{"formula": "potassium gadolinium nitride KGd2N2", "sg": "#139", "xc": "r²SCAN", "unit cell volume [Å³]": 221.4, "number of formula units Z": 2, "volume per atom [Å³]": 22.14}
{"formula": "intermetallic Rh2AuZn9", "sg": "#123", "xc": "r²SCAN", "unit cell volume [Å³]": 167.0, "number of atoms in the cell": 12, "volume per atom [Å³]": 13.92}
{"formula": "SrFeCmO4", "sg": "#107", "xc": "r2SCAN+U", "unit cell volume [Å³]": 184.5, "number of atoms in the cell": 14, "volume per atom [Å³]": 13.18}
{"formula": "manganese nitride MnN", "sg": "#139", "xc": "r²SCAN", "unit cell volume [Å³]": 36.87, "number of formula units Z": 2}
{"formula": "intermetallic Zr2CuAl", "sg": "#47", "xc": "LDA", "unit cell volume [Å³]": 68.38, "number of formula units Z": 1}
{"formula": "TaAlW6", "sg": "P4/mmm", "xc": "MACE-MPA-0 (machine-learned potential)", "unit cell volume [Å³]": 128.9, "number of formula units Z": 1, "volume per atom [Å³]": 16.11}
{"formula": "La3P2S", "sg": "#164", "xc": "r2SCAN+rVV10", "unit cell volume (Z = 1) [Å³]": 161.3, "volume per atom [Å³]": 26.88}
{"formula": "CoFe3N4", "sg": "Pc", "xc": "r²SCAN", "unit cell volume (Z = 2) [Å³]": 149.0}